Calculated properties

zinc diselenite (ZnSe2O5) (Pbcn, no. 60), S atom occupying an O lattice site (S_O), 4c site (0, 0.43, 0.25), in equilibrium with the host's decomposition products
functional: r²SCAN with HSE06 band edges
remark: further charges may be stable
formation energy with Fermi level at valence band top (charge +2): 2.65 eV
formation energy with Fermi level at valence band top (charge 0): 3.87 eV

Ni3Cs2S4 (P6_3/mmc, no. 194), Ba atom occupying a Cs lattice site (Ba_Cs), defect formation energy minimized over growth conditions
functional: r²SCAN+rVV10 with HSE06 band edges
remark: further charges may be stable
formation energy with Fermi level at valence band top (charge +1): -0.07 eV

lutetium pyrogermanate (Lu2Ge2O7) (P-1, no. 2), N atom occupying an O lattice site (N_O), Wyckoff position 2i (0.04, 0.9, 0.64), at the chemical potential limit that most favours the defect
functional: r²SCAN with HSE06 band edges
formation energy with Fermi level at valence band top (charge 0): 3.39 eV
formation energy with Fermi level at valence band top (charge -1): 5.53 eV

ordered W0.5Mo0.5Se2 (P-6m2, no. 187), vacancy on the Mo sublattice (V_Mo), defect formation energy minimized over growth conditions
functional: r²SCAN+rVV10 with HSE06 band edges
formation energy with Fermi level at valence band top (charge +2): 4.03 eV
formation energy with Fermi level at valence band top (charge +1): 3.64 eV
formation energy with Fermi level at valence band top (charge 0): 3.62 eV
formation energy with Fermi level at valence band top (charge -1): 4.00 eV
formation energy with Fermi level at valence band top (charge -2): 4.96 eV
formation energy with Fermi level at valence band top (charge -3): 6.38 eV

Cd2HgSe2S (Cmc2_1, no. 36), Li atom occupying a Cd lattice site (Li_Cd), defect formation energy minimized over growth conditions
functional: r²SCAN+rVV10 with HSE06 band edges
formation energy with Fermi level at valence band top (charge +1): 1.46 eV
formation energy with Fermi level at valence band top (charge 0): 1.02 eV
formation energy with Fermi level at valence band top (charge -1): 1.06 eV

TaNdSr2O6 (P2_1/c, no. 14), Zr atom occupying a Nd lattice site (Zr_Nd), defect formation energy minimized over growth conditions
functional: r²SCAN with HSE06 band edges
remark: further charges may be stable
formation energy with Fermi level at valence band top (charge +1): -3.83 eV
formation energy with Fermi level at valence band top (charge -1): 6.37 eV
formation energy with Fermi level at valence band top (charge -2): 12.29 eV

AuAgTeSe3 (P2_1/m, no. 11), vacancy on the Ag sublattice (V_Ag), defect formation energy minimized over growth conditions
functional: r²SCAN+rVV10 with HSE06 band edges
formation energy with Fermi level at valence band top (charge 0): 0.66 eV
formation energy with Fermi level at valence band top (charge -1): 0.68 eV

cubic CsGeBr3 (Pm-3m), Br vacancy, in equilibrium with the phases into which the crystal would decompose
functional: r²SCAN+rVV10 with HSE06 band edges
remark: By its imaginary polar vibration the perfect crystal would distort at 0 K, and these numbers are for the undistorted form
formation energy with Fermi level at valence band top (charge +1): 0.68 eV
formation energy with Fermi level at valence band top (charge 0): 1.50 eV
formation energy with Fermi level at valence band top (charge -1): 1.78 eV